DFT results

formula, symmetry, theory, result
lanthanum yttrium aluminum oxide LaYAl₂O₆, No. 6, GGA-PBE, conventional cell volume 126.5 Å³; number of atoms in the cell 10
GaAl6As7, R3m, DFT-LDA, conventional cell volume (hexagonal axes) 936.9 Å³; number of formula units Z 3
Nb₃MoRu intermetallic, No. 63, r2SCAN+rVV10, conventional cell volume (Z = 4) 329.0 Å³
RbGeH₃, No. 11, GAM, conventional cell volume 203.0 Å³; number of atoms in the cell 10
CSe₂, No. 60, r2SCAN+D3(BJ), conventional cell volume 355.8 Å³; number of formula units Z 4
Ti2W3CN4, P3m1, r2SCAN meta-GGA, conventional cell volume (Z = 1) 100.2 Å³
InYO2, R-3m, r2SCAN-L, "conventional cell volume (hexagonal axes, Z = 3) 201.8 Å³"
Mg₃CdTe₂S₂, No. 35, GGA-PBEsol, conventional cell volume 445.8 Å³; number of atoms in the cell 16
barium calcium palladium antimonide BaCaPd₄Sb₄, No. 139, PET-OMAD-S (machine-learned potential), conventional cell volume 468.9 Å³; number of formula units Z 2
BaNi3S3, P63/m, r2SCAN meta-GGA, conventional cell volume 252.3 Å³; number of atoms in the cell 14
PtCu₆In intermetallic, No. 187, GGA-PBEsol, conventional cell volume (8 atoms) 103.3 Å³
LiZrRuP, F-43m, GGA-PBEsol, conventional cell volume (16 atoms) 221.1 Å³
BaPb2, P6/mmm, GGA-PBEsol, conventional cell volume (Z = 1) 112.9 Å³
beta-CoAl, -, r2SCAN meta-GGA, conventional cell volume 22.46 Å³; number of atoms in the cell 2
C₄H₈Cl₂O₂Sn, No. 14, r2SCAN+rVV10, conventional cell volume 809.2 Å³; number of atoms in the cell 68
CuPt-ordered Ga₀.₅Al₀.₅As, -, PET-OMat-S+D3(BJ) (machine-learned potential), conventional cell volume (hexagonal axes) 274.3 Å³; number of atoms in the cell 12
YTaO4, Pmma, r2SCAN meta-GGA, conventional cell volume 265.0 Å³; number of formula units Z 2; volume per atom 22.08 Å³
LaIrAuGa₂ intermetallic, No. 129, r2SCAN meta-GGA, conventional cell volume (10 atoms) 199.4 Å³
Ti₂NbMo intermetallic, No. 225, GGA-PBE, conventional cell volume (Z = 4) 265.8 Å³
hafnium tantalum telluride HfTaTe, No. 129, r2SCAN+rVV10, conventional cell volume (6 atoms) 137.3 Å³
LiSi2N3, Cmc21, GGA-PBEsol, conventional cell volume (24 atoms) 233.0 Å³
CuFeO₂F, No. 129, r2SCAN+U, conventional cell volume 115.6 Å³; number of atoms in the cell 10
barium cadmium indium oxide Ba₂CdIn₂O₆, No. 12, HISS, conventional cell volume (Z = 2) 385.5 Å³; volume per atom 17.52 Å³
Ga₃AlN₃As, No. 156, PET-MAD-S 1.6 (machine-learned potential), conventional cell volume 216.8 Å³; number of formula units Z 2